* α-quartz-type FeO4P (P3_121), temp. 300 K: r2SCAN+U median group velocity vg of the heat carriers 2.2 km/s
* MgAl2Se4 (I-42m), at 600 K: r2SCAN+rVV10 median speed of the phonons responsible for heat conduction along the easiest heat-flow direction 1.8 km/s, median phonon lifetime (heat-carrying modes, κ_max direction) 11 ps
* GeP2 (Pbam), temp. 600 K: r2SCAN+rVV10 median speed of the phonons responsible for heat conduction along the hardest heat-flow direction 0.93 km/s, median lifetime of heat-carrying phonons along the direction of lowest thermal conductivity 23 ps
* AgCrF6 (P-1), temp. 300 K: r2SCAN+U median speed of the phonons responsible for heat conduction along the hardest heat-flow direction 1.5 km/s, median lifetime of heat-carrying phonons along the direction of lowest thermal conductivity 4.8 ps
* BaMnO8P2 (P-3), temp. 600 K: r2SCAN+U median speed of the phonons responsible for heat conduction along the hardest heat-flow direction 2.4 km/s, median lifetime of heat-carrying phonons along the direction of lowest thermal conductivity 4.5 ps
* InSSb (Cm), temp. 600 K: r2SCAN+rVV10 median speed of the phonons responsible for heat conduction along the easiest heat-flow direction 1.6 km/s, median phonon lifetime (heat-carrying modes, κ_max direction) 12 ps
* MgO6V2 (C2/c), temp. 300 K: DFT-r2SCAN median speed of the phonons responsible for heat conduction along the easiest heat-flow direction 2.8 km/s, median phonon lifetime (heat-carrying modes, κ_max direction) 1.9 ps
* Cs2HfS3 (Cmcm), temp. 300 K: r2SCAN+rVV10 median speed of the phonons responsible for heat conduction along the easiest heat-flow direction 1.9 km/s, median phonon lifetime (heat-carrying modes, κ_max direction) 0.91 ps